{"formula": "HgGaSSe", "sg": "R3m", "xc": "r²SCAN+D3(BJ)", "conventional cell volume (hexagonal axes) [Å³]": 570.2, "number of atoms in the cell": 24, "volume per atom [Å³]": 23.76}
{"formula": "AgWO₃", "sg": "Pm3̄m", "xc": "SevenNet-l3i5 (machine-learned potential)", "conventional cell volume [Å³]": 64.27, "number of formula units Z": 1}
{"formula": "Mn₄Rh₃Ga₂", "sg": "P1̄", "xc": "r2SCAN meta-GGA", "conventional cell volume (18 atoms) [Å³]": 252.2}
{"formula": "Mo₃Rh₅", "sg": "Amm2", "xc": "DFT (PBEsol)", "conventional cell volume (Z = 2) [Å³]": 224.3}
{"formula": "alpha-Cd₃As₂", "sg": "I4₁/acd", "xc": "optB88-vdW", "conventional cell volume (160 atoms) [Å³]": 4250}
{"formula": "Ag₂PO₃", "sg": "P3̄1m", "xc": "r²SCAN+rVV10", "conventional cell volume [Å³]": 155.3, "number of atoms in the cell": 12, "volume per atom [Å³]": 12.94}
{"formula": "BaSrPb₂O₆", "sg": "P4/mmm", "xc": "r2SCAN meta-GGA", "conventional cell volume [Å³]": 154.7, "number of atoms in the cell": 10}
{"formula": "Ti3Sn", "sg": "Cmcm", "xc": "r2SCAN meta-GGA", "conventional cell volume (16 atoms) [Å³]": 289.0}
{"formula": "B5H9", "sg": "I4mm", "xc": "r²SCAN+rVV10", "conventional cell volume [Å³]": 255.4, "number of atoms in the cell": 28}
{"formula": "TiTa₄SiC₄", "sg": "P6₃mc", "xc": "DFT (PBE)", "conventional cell volume [Å³]": 242.2, "number of formula units Z": 2}
{"formula": "Hg₈Te₃Se₅", "sg": "Cm", "xc": "rVV10", "conventional cell volume [Å³]": 1008, "number of atoms in the cell": 32, "volume per atom [Å³]": 31.50}
{"formula": "CaPdCuGa₂", "sg": "I4̄m2", "xc": "DFT (PBEsol)", "conventional cell volume (10 atoms) [Å³]": 182.3}